When BeCdPo2 [Pmn21] is calculated with r2SCAN, the theoretical minimum direct band gap is 0.606 eV. When PtPd2CuO6 [Cmmm] is calculated with r2SCAN+U, the average atomic basin volume of copper from Bader analysis is 9.8 Å^3, the average atomic basin volume of palladium from Bader analysis is 11.5 Å^3, the average atomic basin volume of platinum from Bader analysis is 16.1 Å^3 and the average atomic basin volume of oxygen from Bader analysis is 10.2 Å^3. When LiMnPu2O8 [Cmmm] is calculated with r2SCAN+U, the Mn quadrupolar coupling magnitude is 11.5 MHz and the highest zero-field quadrupole resonance frequency of the Mn nuclei is 3.42 MHz. We ran r2SCAN on Bi3GdCa4 [P-31m] and found that its formation energy is -0.96 eV per atom. When MnPdTe6 [R-3] is calculated with r2SCAN+rVV10, the shortest Mn–Te distance is 2.64 Å and the shortest Pd–Te distance is 2.71 Å. When Al3Co7 [C2/m] is calculated with r2SCAN, the average atomic basin volume of cobalt from Bader analysis is 14.0 Å^3 and the average atomic basin volume of aluminum from Bader analysis is 5.4 Å^3. We ran mBEEF on InCsBr2 [R-3m] (biaxial ε∥ = +2.25%, (0001) plane) and found that its theoretical minimum direct band gap is 3.525 eV. We ran r2SCAN on YLa2SbO7 [Imma] (for T = 300 K) and found that its lattice thermal conductivity κL in the a direction is 2.4 W/m-K, its κ_lat (b axis) is 2.9 W/m-K and its c-axis lattice thermal conductivity is 2.5 W/m-K. We ran r2SCAN on ordered SrGaAlTe0.5S3.5 [Cm] ([100] axis strained by +2.4%, remaining dimensions unchanged) (remark: doubtful: two programs disagree under PBEsol) and found that its distance from S to its farthest first-shell neighbor is 2.307 Å. We ran r2SCAN+rVV10 on FeN2F2 [C2/m] and found that its stiffness coefficient c44 is 2.7 GPa, its stiffness coefficient c55 is 3.1 GPa, its stiffness coefficient c66 is 21.7 GPa, its stiffness coefficient c15 is 0.7 GPa, its stiffness coefficient c25 is -0.1 GPa and its stiffness coefficient c35 is -2.3 GPa. We ran Boltzmann equation in the hybrid HSE06 on V3Ga2O8 [C2/c] and found that its κC/(κP + κC) at room temperature (phonon BTE, HSE06) is 2.12 % and its mean relative phonon linewidth at room temperature (HSE06) is 1.0 %. When PuLi3S4 [P2/c] is calculated with r2SCAN, the average atomic basin volume of lithium from Bader analysis is 3.8 Å^3, the average atomic basin volume of plutonium from Bader analysis is 17.4 Å^3 and the average atomic basin volume of sulfur from Bader analysis is 30.5 Å^3. We ran HSE06 on the (010) face of orthorhombic LaS2 (S termination above La, from the bulk band edges) and found that its surface electron affinity (EA) is 4.67 eV. We ran r2SCAN on Cu2MnSiS4 [I-42m] and found that its elastic shear modulus is 31.0 GPa, its Young's modulus (Y) is 82.6 GPa, its Poisson's coefficient ν is 0.33, its crystal density is 3.83 g/cm³, its bulk modulus is 82.6 GPa and its universal anisotropy index A^U is 0.78. In experiments on Cu2MnSiS4 (orthorhombic, Pmn21), the density is 3.7431 g/cm³ (calculated from X-ray cell). When Zr3MgN [Pmmm] ([100] axis strained uniaxially by -2.4%) is calculated with HSE06, the cell volume per atom is 18.7 Å³ per atom. We ran r2SCAN on Bi4InCuBa4 [Pna2_1] and found that its cell volume per atom is 39.7 Å³ per atom. When holes in CsAs3O8 [C2/c] is calculated with r2SCAN + SOC, the S at carrier concentration 1e+18 cm⁻³ and T = 900 K is 746 μV K⁻¹, the S at carrier concentration 1e+19 cm⁻³ and T = 900 K is 547 μV K⁻¹, the S at carrier concentration 1e+20 cm⁻³ and T = 900 K is 349 μV K⁻¹ and the S at carrier concentration 1e+21 cm⁻³ and T = 900 K is 151 μV K⁻¹. We ran r2SCAN on BaV3Au [C2/m] and found that its cell volume per atom is 21.8 Å³ per atom. We ran r2SCAN+rVV10 on BaCaZnBi2 [Cmc21] (at 300 K) and found that its cubic force at classical thermal amplitudes (% of harmonic) is 21, its 4ph percentage of the scattering rate of heat-carrying modes is 9 and its coherence contribution to lattice thermal conductivity in percent is 6. We ran r2SCAN+rVV10 on InBa3S4Cl [I4/mcm] and found that its Ba RMS displacement per axis at 0 K is 0.042 Å, its In RMS displacement per axis at 0 K is 0.039 Å, its S RMS displacement per axis at 0 K is 0.059 Å and its Cl RMS displacement per axis at 0 K is 0.066 Å. We ran GAM on FeSi-type RuSi [P213] and found that its min. optical phonon freq. at Γ (imag. as negative) is 182.4 1/cm. When Pnma Cr3C2(001) on Fm-3m CdF2(111) is calculated with r2SCAN+rVV10 with HSE06 band edges (remark: this method failed a lab check: a barrier's change between two metals on one substrate), the barrier height ΦBn is 0.216 eV and the barrier height ΦBp is 5.01 eV. We ran r2SCAN+rVV10 with HSE06 band edges on YF3 (010) with a MgF2 (110) overlayer and found that its hole barrier from the film into the substrate is 0.12 eV and its electron barrier from the substrate into the film is -0.56 eV. When TiAlInZnN4 [Pc] is calculated with r2SCAN, the crystal density is 5.22 g/cm³, the energy above the lowest-energy combination of other phases is 21 meV/atom and the crystal binding energy relative to isolated atoms is 4.86 eV per atom. When AuBaAs [P6_3/mmc] is calculated with r2SCAN+rVV10, the incompressibility is 61 GPa. When a FeCo2Ga/SiGe (001) stack is calculated with r2SCAN with HSE06 band edges (remark: this method failed its lab check), the barrier height ΦBn is 0.71 eV and the barrier height ΦBp is 0.33 eV. When SiTe3 [Pnma] is calculated with r2SCAN+rVV10, the average atomic basin volume of silicon from Bader analysis is 15.9 Å^3 and the average atomic basin volume of tellurium from Bader analysis is 39.1 Å^3. When ordered YGe0.5Si0.5 [P2_1/m] is calculated with r2SCAN, the Vzz(Ge) is -8.25 ×10²¹ V/m², the electric field gradient asymmetry η at the germanium nucleus is 0.38, the Ge quadrupolar coupling magnitude is 39.1 MHz, the highest zero-field quadrupole resonance frequency of the Ge nuclei is 6.44 MHz, the Vzz(Si) is -3.54 ×10²¹ V/m² and the electric field gradient asymmetry η at the silicon nucleus is 0.36. We ran PBE0 on Cs3RbPb5Po(CO3)4F4 [R3m] and found that its theoretical min. direct gap is 3.14 eV and its crystal density is 5.56 g/cm³. When SnMg6SiNF [F-43m] ([111] axis strained uniaxially by -2.4%) is calculated with PBEsol, the cell volume per atom is 16.2 Å³ per atom. We ran r2SCAN on YTiCu [P4/nmm] and found that its formation energy is -0.10 eV per atom. We ran r2SCAN on Ti5Mn [P4/mmm] and found that its 450 nm reflectance is 54 %, its 550 nm reflectance is 51 %, its 633 nm reflectance is 50 % and its 650 nm reflectance is 50 %.